Simulation summary

According to r2SCAN, orthorhombic Ti$_{2}$LaNaO$_{6}$ (Imm2, #44) has a density ρ of 5.10 g/cm^3 and an E$_{coh}$ per atom of 6.46 eV atom⁻¹.
At the r2SCAN+rVV10 level, Cs4UO5 (I4) shows a density ρ of 6.03 g/cm^3, an energy relative to competing phases of 38 meV/atom and an E$_{coh}$ per atom of 4.75 eV atom⁻¹.
According to r2SCAN+U, rhombohedral MoVLiCl$_{6}$ (R3, #146) has a density ρ of 3.15 g/cm^3.
At the r2SCAN+rVV10 level, monoclinic CsBSe$_{2}$ (C2/c, #15) shows a density ρ of 4.39 g/cm^3, an energy relative to competing phases of 21 meV/atom and an E$_{coh}$ per atom of 3.91 eV atom⁻¹.
According to r2SCAN, trigonal Th$_{2}$AsH$_{3}$ (P$\bar{3}$m1, #164) has a density ρ of 9.51 g/cm^3, an E$_{coh}$ per atom of 4.43 eV atom⁻¹ and a DOS at the Fermi level of 0.34 per eV per atom.
According to r2SCANh, orthorhombic CuPSe (Pnma, #62) has a density ρ of 4.97 g/cm^3 and an energy relative to competing phases of 19 meV/atom.
Experiment gives CaSO4 (Cmcm) a cohesive energy of 2887.8 kJ/mol (298.15 K, enthalpy of atomisation at 298 K). Experiment gives CaSO4 (orthorhombic, Cmcm) a density of 2.96 g/cm³ (298 K). At the r2SCAN level, hexagonal CaSO$_{4}$ (P$\bar{6}$m2, #187) shows a density ρ of 2.64 g/cm^3, an energy relative to competing phases of 574 meV/atom and an E$_{coh}$ per atom of 4.55 eV atom⁻¹.
In the lab, Na (P63/mmc) shows a density of 1.009 g/cm³ (hcp, 5 K, X-ray). At the PBEsol level, hexagonal Na (P6$_{3}$/mmc, #194) shows a density ρ of 1.078 g/cm^3.
At the r2SCAN level, Na2MgF4 (Fd-3m) shows a density ρ of 2.70 g/cm^3 and an E$_{coh}$ per atom of 4.32 eV atom⁻¹.
At the r2SCAN+rVV10 level, orthorhombic Rh$_{3}$Li$_{2}$B$_{2}$ (Pbam, #55) shows a density ρ of 7.49 g/cm^3, an energy relative to competing phases of -95 meV/atom, an E$_{coh}$ per atom of 5.27 eV atom⁻¹ and a DOS at the Fermi level of 0.17 per eV per atom.
According to r2SCAN, monoclinic Sc$_{16}$Ge$_{7}$Si$_{6}$ (P2/m, #10) has a density ρ of 4.03 g/cm^3, an energy relative to competing phases of 188 meV/atom, an E$_{coh}$ per atom of 4.84 eV atom⁻¹ and a DOS at the Fermi level of 0.72 per eV per atom.
According to r2SCAN, Heusler Pd2HfAl (Fm-3m) has a density ρ of 10.67 g/cm^3, an energy relative to competing phases of -2 meV/atom, an E$_{coh}$ per atom of 5.37 eV atom⁻¹ and a DOS at the Fermi level of 0.55 per eV per atom.